DFT results

compound, space group, method, result
Al5P2Sb3, "R3m, rhombohedral", GAM, cell volume V (hexagonal axes) 790.7 Å³; number of formula units Z 3
TiWSn4, "Fdd2, orthorhombic", PBEsol, cell volume V 996.9 Å³; number of formula units Z 8